Pd₁₂Cu₆Bi (R3̄, rhombohedral) | r2SCAN meta-GGA | electrons per atom (filled shells, Bi 6p) 3.0 | band centre from the Fermi level (filled shells, Bi 6p) -4.68 eV
Li₈P₂Se (Immm, orthorhombic) | r2SCAN meta-GGA | electrons per atom (filled shells, P 3p) 5.0 | band centre from the valence band top (filled shells, P 3p) -1.56 eV | electrons per atom (filled shells, Se 4p) 5.3 | band centre from the valence band top (filled shells, Se 4p) -3.23 eV
La3Ga4Al2 (C2/m) | r2SCAN meta-GGA | electrons per atom (filled shells, La 5d) 2.0 | band centre from the Fermi level (filled shells, La 5d) -1.63 eV | electrons per atom (filled shells, La 4f) 0.1 | band centre from the Fermi level (filled shells, La 4f) -1.40 eV | electrons per atom (filled shells, Ga 4s) 1.0 | band centre from the Fermi level (filled shells, Ga 4s) -6.62 eV
FrY₃F₁₀ (Fm3̄m, cubic) | r2SCAN meta-GGA | electrons per atom (filled shells, Y 4d) 0.9 | band centre from the valence band top (filled shells, Y 4d) -2.33 eV | electrons per atom (filled shells, F 2p) 5.6 | band centre from the valence band top (filled shells, F 2p) -1.49 eV
La₂NiPt₃Si₄ (P4̄m2, tetragonal) | r2SCAN meta-GGA | electrons per atom (filled shells, Pt 5d) 8.9 | band centre from the Fermi level (filled shells, Pt 5d) -4.37 eV | electrons per atom (filled shells, Si 3p) 2.9 | band centre from the Fermi level (filled shells, Si 3p) -3.78 eV
BaCaAuTe₃ (Cmcm, orthorhombic) | r2SCAN+rVV10 | electrons per atom (filled shells, Ba 5p) 6.0 | band centre from the Fermi level (filled shells, Ba 5p) -13.06 eV | electrons per atom (filled shells, Au 5d) 9.7 | band centre from the Fermi level (filled shells, Au 5d) -3.94 eV | electrons per atom (filled shells, Te 5s) 1.9 | band centre from the Fermi level (filled shells, Te 5s) -10.47 eV
Ca₂LaGeS₄Cl₃ (Cmc2₁, orthorhombic) | r2SCAN meta-GGA | electrons per atom (filled shells, S 3p) 4.8 | band centre from the valence band top (filled shells, S 3p) -1.56 eV | electrons per atom (filled shells, Cl 3p) 5.6 | band centre from the valence band top (filled shells, Cl 3p) -2.71 eV
ScZrIr (Pnma, orthorhombic) | r2SCAN meta-GGA | electrons per atom (filled shells, Sc 3d) 1.7 | band centre from the Fermi level (filled shells, Sc 3d) -1.93 eV | electrons per atom (filled shells, Zr 4d) 3.1 | band centre from the Fermi level (filled shells, Zr 4d) -2.29 eV | electrons per atom (filled shells, Ir 5d) 8.0 | band centre from the Fermi level (filled shells, Ir 5d) -3.05 eV
(C6H10N2)Br2 (P-1) | r2SCAN+rVV10 | electrons per atom (filled shells, Br 4p) 5.7 | band centre from the valence band top (filled shells, Br 4p) -0.64 eV
CuAuTe2 (C2/m) | r2SCAN+rVV10 | electrons per atom (filled shells, Te 5p) 4.4 | band centre from the Fermi level (filled shells, Te 5p) -3.47 eV
BaPdAu (P6̄m2, hexagonal) | r2SCAN meta-GGA | electrons per atom (filled shells, Ba 5p) 6.0 | band centre from the Fermi level (filled shells, Ba 5p) -13.57 eV | electrons per atom (filled shells, Pd 4d) 9.6 | band centre from the Fermi level (filled shells, Pd 4d) -2.18 eV | electrons per atom (filled shells, Au 5d) 9.8 | band centre from the Fermi level (filled shells, Au 5d) -4.38 eV
SrLa₂Ir (R3̄m, rhombohedral) | r2SCAN meta-GGA | electrons per atom (filled shells, La 5d) 2.1 | band centre from the Fermi level (filled shells, La 5d) -2.14 eV | electrons per atom (filled shells, La 4f) 0.2 | band centre from the Fermi level (filled shells, La 4f) -2.43 eV | electrons per atom (filled shells, Ir 5d) 8.0 | band centre from the Fermi level (filled shells, Ir 5d) -2.84 eV
Tl2CaCeSe4 (P2/m) | r2SCAN+rVV10 | electrons per atom (filled shells, Tl 6s) 1.9 | band centre from the valence band top (filled shells, Tl 6s) -4.49 eV | electrons per atom (filled shells, Tl 6p) 1.0 | electrons per atom (filled shells, Ce 5d) 2.1 | electrons per atom (filled shells, Ce 4f) 1.0 | band centre from the valence band top (filled shells, Ce 4f) -1.22 eV
V₆GeAs (Pm3̄, cubic) | r2SCAN meta-GGA | electrons per atom (filled shells, As 4s) 1.5 | band centre from the Fermi level (filled shells, As 4s) -12.49 eV | electrons per atom (filled shells, As 4p) 3.8 | band centre from the Fermi level (filled shells, As 4p) -4.79 eV
CrPd2Au6 (C2/m) | r2SCAN meta-GGA | electrons per atom (filled shells, Cr 3d) 4.9 | band centre from the Fermi level (filled shells, Cr 3d) -1.44 eV | electrons per atom (filled shells, Pd 4d) 9.5 | band centre from the Fermi level (filled shells, Pd 4d) -2.32 eV | electrons per atom (filled shells, Au 5d) 9.7 | band centre from the Fermi level (filled shells, Au 5d) -4.32 eV
Y2Ni4InSi3 (P-4m2) | r2SCAN meta-GGA | electrons per atom (filled shells, In 5p) 2.3 | band centre from the Fermi level (filled shells, In 5p) -3.80 eV | electrons per atom (filled shells, Si 3p) 3.1 | band centre from the Fermi level (filled shells, Si 3p) -3.49 eV
LaCuBi₂ (P4/nmm, tetragonal) | r2SCAN+rVV10 | electrons per atom (filled shells, La 5d) 2.2 | electrons per atom (filled shells, La 4f) 0.2 | band centre from the Fermi level (filled shells, La 4f) -1.49 eV | electrons per atom (filled shells, Cu 3d) 9.8 | band centre from the Fermi level (filled shells, Cu 3d) -3.12 eV | electrons per atom (filled shells, Bi 6s) 1.7
Mn4Ir7Ge6 (Im-3m) | r2SCAN meta-GGA | electrons per atom (filled shells, Ge 4p) 3.0 | band centre from the Fermi level (filled shells, Ge 4p) -4.20 eV
Cs₃KOs₂O₈ (P3̄m1, trigonal) | r2SCAN meta-GGA | electrons per atom (filled shells, Cs 5p) 5.9 | band centre from the valence band top (filled shells, Cs 5p) -8.81 eV | electrons per atom (filled shells, K 3p) 6.0 | band centre from the valence band top (filled shells, K 3p) -13.77 eV | electrons per atom (filled shells, Os 5d) 5.1 | band centre from the valence band top (filled shells, Os 5d) -6.00 eV
Y₂Ta₂C₃ (C2/m, monoclinic) | r2SCAN meta-GGA | electrons per atom (filled shells, Y 4d) 2.0 | electrons per atom (filled shells, Ta 5d) 3.7 | electrons per atom (filled shells, C 2p) 3.3 | band centre from the Fermi level (filled shells, C 2p) -3.26 eV
Sn(BF₄)₂ (C2/m, monoclinic) | r2SCAN+rVV10 | electrons per atom (filled shells, Sn 5s) 1.9 | band centre from the valence band top (filled shells, Sn 5s) -2.34 eV | electrons per atom (filled shells, Sn 5p) 0.6 | band centre from the valence band top (filled shells, Sn 5p) -4.34 eV | electrons per atom (filled shells, B 2p) 0.8 | band centre from the valence band top (filled shells, B 2p) -5.64 eV
BaPt2Zn2 (I4/mmm) | r2SCAN meta-GGA | electrons per atom (filled shells, Ba 5p) 6.0 | band centre from the Fermi level (filled shells, Ba 5p) -13.30 eV | electrons per atom (filled shells, Pt 5d) 9.4 | band centre from the Fermi level (filled shells, Pt 5d) -3.00 eV | electrons per atom (filled shells, Zn 3d) 10 | band centre from the Fermi level (filled shells, Zn 3d) -7.26 eV
SnP2O7 (Pa-3) | r2SCAN meta-GGA | electrons per atom (filled shells, O 2p) 5.1 | band centre from the valence band top (filled shells, O 2p) -2.78 eV
CaMg₄In₁₅ (P4/mmm, tetragonal) | r2SCAN meta-GGA | electrons per atom (filled shells, In 5s) 1.3 | band centre from the Fermi level (filled shells, In 5s) -4.98 eV | electrons per atom (filled shells, In 5p) 2.1 | band centre from the Fermi level (filled shells, In 5p) -3.34 eV